DFT results

Mg2HgZn2Se5 (I-4m2), electrons / HSE06 + spin-orbit coupling / (S²σ/τ)_max at T = 300 K 1.6 ×10¹⁰ W/(m K² s) / (S²σ/τ)_max at T = 600 K 4.2 ×10¹⁰ W/(m K² s) / (S²σ/τ)_max at T = 900 K 7.1 ×10¹⁰ W/(m K² s)
LiH2PO2 (C2/m), electrons / HSE06 + spin-orbit coupling / (S²σ/τ)_max at T = 300 K 12 ×10¹⁰ W/(m K² s) / (S²σ/τ)_max at T = 600 K 33 ×10¹⁰ W/(m K² s) / (S²σ/τ)_max at T = 900 K 55 ×10¹⁰ W/(m K² s)
Cu2CdGeTe4 (I-42m, no. 121), electrons as charge carriers / r2SCAN + spin-orbit coupling (remark: The undoped crystal's own electrons and holes change the coefficient by 10 μV/K or more up to 10¹⁹ per cm³ at 300 K, up to 10¹⁹ at 600 K and up to 10²⁰ at 900 K, and the second set's often at heavier doping and lower temperature too. Those values hang on the gap, and on giving electrons and holes the same relaxation time. r2SCAN usually makes a gap too narrow. HSE06 gives these bands a gap of 0.48 eV) / maximum S²σ/τ at 300 K for abs(S) ≥ 100 μV/K 3.6 ×10¹⁰ W/(m K² s) / maximum S²σ/τ at 600 K for abs(S) ≥ 100 μV/K 9.8 ×10¹⁰ W/(m K² s)
CaGe(PO4)2 (C2/c, no. 15), p-type transport / HSE06 + spin-orbit coupling / maximum S²σ/τ at 300 K for abs(S) ≥ 100 μV/K 8.2 ×10¹⁰ W/(m K² s)
beta-germanium disulfide, electrons as charge carriers / hybrid DFT (HSE06) / (S²σ/τ)_max at T = 300 K 7.7 ×10¹⁰ W/(m K² s) / (S²σ/τ)_max at T = 600 K 11 ×10¹⁰ W/(m K² s) / (S²σ/τ)_max at T = 900 K 13 ×10¹⁰ W/(m K² s)
Ba4AsPO (Cmcm, no. 63), p-type transport / HSE06 + spin-orbit coupling / (S²σ/τ)_max at T = 300 K 7.9 ×10¹⁰ W/(m K² s) / (S²σ/τ)_max at T = 600 K 21 ×10¹⁰ W/(m K² s) / (S²σ/τ)_max at T = 900 K 32 ×10¹⁰ W/(m K² s)
InSbSe (Pm, no. 6), electrons as charge carriers / r2SCAN + spin-orbit coupling / (S²σ/τ)_max at T = 300 K 8.6 ×10¹⁰ W/(m K² s) / (S²σ/τ)_max at T = 600 K 28 ×10¹⁰ W/(m K² s) / (S²σ/τ)_max at T = 900 K 50 ×10¹⁰ W/(m K² s)
scandium rhodium carbide (ScRh3C) (Pm-3m, no. 221), p-type transport / HSE06 + spin-orbit coupling / (S²σ/τ)_max at T = 300 K 23 ×10¹⁰ W/(m K² s) / (S²σ/τ)_max at T = 600 K 67 ×10¹⁰ W/(m K² s) / (S²σ/τ)_max at T = 900 K 110 ×10¹⁰ W/(m K² s)
TmP5 (thulium pentaphosphide) (P2_1/m, no. 11), p-type transport / r2SCAN + spin-orbit coupling (remark: The undoped crystal's own electrons and holes change the coefficient by 10 μV/K or more up to 10¹⁹ per cm³ at 600 K and up to 10²⁰ at 900 K, and the second set's often at heavier doping and lower temperature too. Those values, of which some even have their sign reversed, hang on the gap, and on giving electrons and holes the same relaxation time. r2SCAN usually makes a gap too narrow. In the DFT code and without spin-orbit coupling, HSE06 gives these bands a gap of 0.69 eV) / (S²σ/τ)_max at T = 300 K 5.1 ×10¹⁰ W/(m K² s) / (S²σ/τ)_max at T = 600 K 16 ×10¹⁰ W/(m K² s) / (S²σ/τ)_max at T = 900 K 26 ×10¹⁰ W/(m K² s)
CaB2S4 (Cccm, no. 66), electrons as charge carriers / r2SCAN + spin-orbit coupling / (S²σ/τ)_max at T = 300 K 3.2 ×10¹⁰ W/(m K² s) / (S²σ/τ)_max at T = 600 K 8.8 ×10¹⁰ W/(m K² s) / (S²σ/τ)_max at T = 900 K 16 ×10¹⁰ W/(m K² s)
potassium magnesium phosphide (KMgP) (P4/nmm, no. 129), electrons as charge carriers / r2SCAN + spin-orbit coupling / (S²σ/τ)_max at T = 300 K 8.4 ×10¹⁰ W/(m K² s) / (S²σ/τ)_max at T = 600 K 30 ×10¹⁰ W/(m K² s) / (S²σ/τ)_max at T = 900 K 61 ×10¹⁰ W/(m K² s)
NbVO5 (P4/nmm), holes / r2SCAN + spin-orbit coupling / (S²σ/τ)_max at T = 300 K 32 ×10¹⁰ W/(m K² s) / (S²σ/τ)_max at T = 600 K 57 ×10¹⁰ W/(m K² s) / (S²σ/τ)_max at T = 900 K 69 ×10¹⁰ W/(m K² s)
N2H9InP2O8 (Fdd2, no. 43), electrons as charge carriers / r2SCAN + spin-orbit coupling / (S²σ/τ)_max at T = 300 K 2.8 ×10¹⁰ W/(m K² s) / (S²σ/τ)_max at T = 600 K 7.8 ×10¹⁰ W/(m K² s) / (S²σ/τ)_max at T = 900 K 14 ×10¹⁰ W/(m K² s)
Ge2SiS6 (Ibam, no. 72), p-type transport / r2SCAN + spin-orbit coupling / (S²σ/τ)_max at T = 300 K 6.9 ×10¹⁰ W/(m K² s) / (S²σ/τ)_max at T = 600 K 16 ×10¹⁰ W/(m K² s) / (S²σ/τ)_max at T = 900 K 22 ×10¹⁰ W/(m K² s)
GaGeAsSe (P3m1, no. 156), electrons as charge carriers / r2SCAN + spin-orbit coupling (remark: The undoped crystal's own electrons and holes change the coefficient by 10 μV/K or more up to 10¹⁸ per cm³ at 900 K, and the second set's often at heavier doping and lower temperature too. Those values hang on the gap, and on giving electrons and holes the same relaxation time. r2SCAN usually makes a gap too narrow. HSE06 gives these bands a gap of 1.10 eV) / maximum S²σ/τ at 300 K for abs(S) ≥ 100 μV/K 18 ×10¹⁰ W/(m K² s)
ordered GeSe0.5S0.5 (P2_1/m, no. 11), electrons as charge carriers / r2SCAN + spin-orbit coupling (remark: The undoped crystal's own electrons and holes change the coefficient by 10 μV/K or more up to 10¹⁸ per cm³ at 900 K, and the second set's often at heavier doping and lower temperature too. Those values hang on the gap, and on giving electrons and holes the same relaxation time. r2SCAN usually makes a gap too narrow. HSE06 gives these bands a gap of 1.52 eV) / (S²σ/τ)_max at T = 300 K 30 ×10¹⁰ W/(m K² s) / (S²σ/τ)_max at T = 600 K 65 ×10¹⁰ W/(m K² s) / (S²σ/τ)_max at T = 900 K 100 ×10¹⁰ W/(m K² s)
calcium copper zinc phosphide (Ca3Cu2Zn2P4) (P-3m1, no. 164), p-type transport / HSE06 + spin-orbit coupling / (S²σ/τ)_max at T = 300 K 6.9 ×10¹⁰ W/(m K² s) / (S²σ/τ)_max at T = 600 K 15 ×10¹⁰ W/(m K² s) / (S²σ/τ)_max at T = 900 K 23 ×10¹⁰ W/(m K² s)
Sb2Se3 (antimony selenide) (R-3c, no. 167), p-type transport / HSE06 + spin-orbit coupling / (S²σ/τ)_max at T = 300 K 4.1 ×10¹⁰ W/(m K² s) / (S²σ/τ)_max at T = 600 K 9.9 ×10¹⁰ W/(m K² s) / (S²σ/τ)_max at T = 900 K 14 ×10¹⁰ W/(m K² s)
lithium gallium sulfide (Li5GaS4) (P2_1/m, no. 11), p-type transport / HSE06 + spin-orbit coupling / maximum S²σ/τ at 600 K for abs(S) ≥ 100 μV/K 15 ×10¹⁰ W/(m K² s)
NbO2 (niobium dioxide) (P2/c, no. 13), electrons as charge carriers / r2SCAN + spin-orbit coupling (remark: The undoped crystal's own electrons and holes change the coefficient by 10 μV/K or more up to 10²¹ per cm³ at 300 K, up to 10²¹ at 600 K and up to 10²¹ at 900 K, and the second set's often at heavier doping and lower temperature too. Those values, of which some even have their sign reversed, hang on the overlap, and on giving electrons and holes the same relaxation time. r2SCAN can close a real gap) / (S²σ/τ)_max at T = 300 K 1.0 ×10¹⁰ W/(m K² s) / (S²σ/τ)_max at T = 600 K 2.2 ×10¹⁰ W/(m K² s) / (S²σ/τ)_max at T = 900 K 3.0 ×10¹⁰ W/(m K² s)
intermetallic TbAuSn (P6_3mc, no. 186), p-type transport / hybrid DFT (HSE06) / (S²σ/τ)_max at T = 300 K 0.65 ×10¹⁰ W/(m K² s) / (S²σ/τ)_max at T = 600 K 1.7 ×10¹⁰ W/(m K² s) / (S²σ/τ)_max at T = 900 K 3.8 ×10¹⁰ W/(m K² s)
Si2BP (I-42d, no. 122), electrons as charge carriers / HSE06 + spin-orbit coupling / (S²σ/τ)_max at T = 300 K 9.0 ×10¹⁰ W/(m K² s) / (S²σ/τ)_max at T = 600 K 24 ×10¹⁰ W/(m K² s) / (S²σ/τ)_max at T = 900 K 42 ×10¹⁰ W/(m K² s)
LuBiO4 (P21/c), holes / r2SCAN + spin-orbit coupling (remark: The undoped crystal's own electrons and holes change the coefficient by 10 μV/K or more up to 10¹⁹ per cm³ at 900 K, and the second set's often at heavier doping and lower temperature too. Those values, of which some even have their sign reversed, hang on the gap, and on giving electrons and holes the same relaxation time. r2SCAN usually makes a gap too narrow. HSE06 gives these bands a gap of 2.15 eV; The holes are so heavy that they may hop rather than move in bands, which the calculation assumes) / (S²σ/τ)_max at T = 300 K 7.9 ×10¹⁰ W/(m K² s) / (S²σ/τ)_max at T = 600 K 12 ×10¹⁰ W/(m K² s) / (S²σ/τ)_max at T = 900 K 12 ×10¹⁰ W/(m K² s)
pyrite-type platinum diantimonide, electrons as charge carriers / HSE06 + spin-orbit coupling / maximum S²σ/τ at 300 K for abs(S) ≥ 100 μV/K 9.9 ×10¹⁰ W/(m K² s) / maximum S²σ/τ at 600 K for abs(S) ≥ 100 μV/K 36 ×10¹⁰ W/(m K² s)